DFT results

Within r2SCAN, a (20-1) slab of monoclinic Zn3Mn3O8 (space group No. 12) (half a plane of Zn termination above Zn and O, from the bulk band edges) is found to have a surface ionization energy of 3.5 eV.

The (11-20) surface of MgMnTe2 (space group R3m) was studied in r²SCAN+rVV10, where its surface ionization energy equals 5.8 eV.

Within HSE06, a (103) slab of orthorhombic BaSr2O3 (space group No. 71) (BaSr2O3 termination above BaSr2O3, from the bulk band edges) is found to have a surface ionization energy of 4.0 eV.

The (31-2) surface of Mg4ZnO5 (space group C2/m) (ending in Mg4ZnO5 over Mg4ZnO5, from the bulk band edges) was studied in r2SCAN, where its surface ionization energy equals 5.2 eV.

Within HSE06, a (111) slab of orthorhombic SrGa2B2O7 (space group No. 63) (half a plane of O termination above GaB, O, half a plane of O and O, from the bulk band edges) is found to have a surface ionization energy of 9.0 eV.

Within HSE06, the (010) surface of SrYAgTe3 (space group Cmcm) (ending in Sr over 2 Te, from the bulk band edges) is found to have a surface ionization energy of 3.6 eV.

Within r²SCAN+rVV10, a (001) slab of tetragonal Bi2OS2 (space group No. 129) (S termination above Bi, from the bulk band edges) is found to have a surface ionization energy of 5.3 eV.

A (100) slab of orthorhombic CaAg2SiSe4 (space group No. 23) (7.0 Å slab) was studied in rev-vdW-DF2, where its surface ionization energy equals 5.7 eV.

The (100) surface of BeZn3Te4 (space group I-42m) (11.9 Å film) was studied in HISS, where its surface ionization energy equals 6.2 eV.

Within r2SCAN, a (110) slab of chalcopyrite magnesium silicon diphosphide (P termination above MgSi, from the bulk band edges) is found to have a surface ionization energy of 5.6 eV.

A (010) slab of monoclinic La3SbO3 (space group No. 12) (La3SbO3 termination above La3SbO3, from the bulk band edges) was studied in r2SCAN, where its surface ionization energy equals 2.6 eV.

Within HSE06, a (100) slab of quadruple perovskite YCu3Fe4O12 (space group No. 204) (half a plane of Fe termination above 2 O, from the bulk band edges) is found to have a surface ionization energy of 7.4 eV.

A (111) slab of monoclinic Cu2MgSiSeS3 (space group No. 8) (S termination above Si, S and Cu, from the bulk band edges) was studied in HSE06, where its surface ionization energy equals 6.0 eV.

Within HSE06, the (001) surface of La2N2Se (space group C2/c) (ending in half a plane of Se over La, from the bulk band edges) is found to have a surface ionization energy of 2.7 eV.

A (11-20) slab of rhombohedral Cd3Hg2Se5 (space group No. 160) (8.6 Å slab) was studied in BEEF-vdW, where its surface ionization energy equals 5.8 eV.

Within HSE06, the (001) surface of Ba8Al10O5(BO3)12 (space group P-1) (ending in 2 Ba over O6B, from the bulk band edges) is found to have a surface ionization energy of 5.5 eV.

A (10-1) slab of monoclinic sodium tetrahydroxyzincate (space group No. 14) (NaO termination above H, from the bulk band edges) was studied in r2SCAN, where its surface ionization energy equals 5.6 eV.

The (10-1) surface of Y2GeO5 (space group C2/c) (ending in O over O and Y, from the bulk band edges) was studied in r2SCAN, where its surface ionization energy equals 7.4 eV.

Within HSE06, the (11-20) surface of Ba2SnTe3 (space group P-3m1) (7.1 Å film) is found to have a surface ionization energy of 3.8 eV.

A (11-20) slab of trigonal SrMg2As2 (space group No. 164) (4.4 Å slab) was studied in vdW-DF-cx, where its surface ionization energy equals 4.1 eV.

A (101) slab of scheelite-type lutetium vanadate (9.0 Å slab) was studied in HSE12s, where its surface ionization energy equals 7.4 eV.

A (001) slab of monoclinic ZrSnO4 (space group No. 15) (3.8 Å slab) was studied in r2SCAN, where its surface ionization energy equals 7.0 eV.

A (001) slab of monoclinic Cr2Se2S (space group No. 15) was studied in r²SCAN+rVV10, where its surface ionization energy equals 6.3 eV.

Within HSE06, a (100) slab of cubic strontium iron niobate (space group No. 225) (FeNbO4 termination above Sr2O2, from the bulk band edges) is found to have a surface ionization energy of 6.9 eV.

Within r²SCAN+U, a (10-14) slab of alpha-iron trifluoride (F termination above FeF, from the bulk band edges) is found to have a surface ionization energy of 11.3 eV.

A (10-11) slab of rhombohedral barium hydride nitride (space group No. 166) (half a plane of H termination above Ba, from the bulk band edges) was studied in r2SCAN, where its surface ionization energy equals 2.1 eV.

Within HSE06, a (01-12) slab of rhombohedral NiPdF6 (space group No. 148) (half a plane of F termination above 2 F and NiPd, from the bulk band edges) is found to have a surface ionization energy of 10.4 eV.

A (001) slab of monoclinic Ca2GaMoO6 (space group No. 14) (Ca2O2 termination above 2 O, from the bulk band edges) was studied in HSE06, where its surface ionization energy equals 3.2 eV.

Within PBEsol, a (11-20) slab of rhombohedral ZnAl4As4Se (space group No. 160) (4.0 Å slab) is found to have a surface ionization energy of 5.6 eV.

Within r²SCAN+U, a (100) slab of double perovskite Ba2MnMoO6 (space group No. 225) (half a plane of Ba termination above O, from the bulk band edges) is found to have a surface ionization energy of 2.8 eV.

A (0001) slab of rhombohedral potassium hexanitroruthenate(II) (space group No. 148) (K termination above 3 O, from the bulk band edges) was studied in r2SCAN, where its surface ionization energy equals 4.4 eV.

A (10-10) slab of hexagonal aluminium iodate (space group No. 173) (O termination above O, I and O, from the bulk band edges) was studied in HSE06, where its surface ionization energy equals 9.4 eV.